First-principles data

With PBEsol, we obtain for Be2LuCa2Si3 [Cmcm, #63] a volume of the conventional unit cell (Z = 4) of 601.0 Å³.
Calculations on Ga5InAs6 [P3m1, #156] with GFN1-xTB (tight binding) yield a unit cell volume of 290.2 Å³, a number of formula units Z of 1 and a volume per atom of 24.18 Å³.
With PBEsol, we obtain for WTiO5 [Amm2, #38] a volume of the unit cell of 181.1 Å³, a number of formula units Z of 2 and a volume per atom of 12.94 Å³.
Calculations on Sb2O5 [Pbam, #55] with PBEsol yield a unit cell volume of 173.9 Å³ and a number of atoms in the cell of 14.
Calculations on Zn6S5Se [R3m] with PBEsol yield a volume of the conventional unit cell (hexagonal axes) of 708.0 Å³ and a number of formula units Z of 3.
Calculations on PdSrP [Pmc2_1, #26] with r2SCAN yield a unit-cell volume of 263.9 Å³, a number of formula units Z of 4 and a volume per atom of 21.99 Å³.
Calculations on Si3C [P-6m2, #187] with PET-OMat-S (machine-learned potential) yield a cell volume of 120.7 Å³, a number of formula units Z of 2 and a volume per atom of 15.09 Å³.
Calculations on InY3Mg2 [Cmmm, #65] with MACE-MPA-0 (machine-learned potential) yield a conventional cell volume (12 atoms) of 325.8 Å³ and a volume per atom of 27.15 Å³.
Calculations on AlInS3 [R32, #155] with SevenNet-l3i5 (machine-learned potential) yield a volume of the unit cell (hexagonal axes) of 605.6 Å³, a number of atoms in the cell of 30 and a volume per atom of 20.19 Å³.
Calculations on NiZn2Mg5Te8 [Imm2, #44] with r2SCAN yield a cell volume (32 atoms) of 1007 Å³ and a volume per atom of 31.48 Å³.
Calculations on AuNbTi [P-3m1, #164] with PBEsol yield a unit cell volume (Z = 2) of 99.16 Å³.
Calculations on ZrSiO4 [I4_1/amd, #141] with HSE06 yield a volume of the conventional unit cell of 261.4 Å³ and a number of atoms in the cell of 24.
With r2SCAN+rVV10, we obtain for PbSe [P4/nmm, #129] a volume of the unit cell of 113.5 Å³ and a number of formula units Z of 2.
Calculations on LaC6 [Pm-3m, #221] with PBEsol yield a unit cell volume of 66.82 Å³ and a number of formula units Z of 1.
Calculations on Bi4Au3Pr3 [I-43d, #220] with PBE yield a cell volume of 1117 Å³ and a number of atoms in the cell of 40.
Calculations on MgH2TeO5 [C2/c, #15] with SevenNet-l3i5 (machine-learned potential) yield a unit cell volume (36 atoms) of 446.8 Å³.
With r2SCAN, we obtain for Sn2Au5Ag [I4/mmm, #139] a unit cell volume (Z = 2) of 304.1 Å³ and a volume per atom of 19.00 Å³.
With HSEsol, we obtain for Re2Ag6O8TeSe [P2_1, #4] a unit cell volume of 700.6 Å³ and a number of formula units Z of 2.
With r2SCAN+U, we obtain for Fe15LuGdSi15O48 [P1, #1] a cell volume (80 atoms) of 904.8 Å³.
Calculations on ZrBe2Y2O7 [C2/c, #15] with r2SCAN yield a cell volume of 539.0 Å³ and a number of atoms in the cell of 48.
With r2SCAN, we obtain for ordered Mg0.5Zn0.5S0.75Te0.25 [Amm2, #38] a cell volume V of 373.1 Å³, a number of atoms in the cell of 16 and a volume per atom of 23.32 Å³.
Calculations on BaSrBi [Imm2] with PET-MAD-S 1.6 (machine-learned potential) yield a cell volume V (12 atoms) of 503.8 Å³.
With r2SCAN, we obtain for Ni2CuAl [P4/mmm] a unit-cell volume of 44.81 Å³, a number of formula units Z of 1 and a volume per atom of 11.20 Å³.
Calculations on In2NAs [Pmc21] with MACE-MPA-0 (machine-learned potential) yield a unit-cell volume of 173.7 Å³ and a number of atoms in the cell of 8.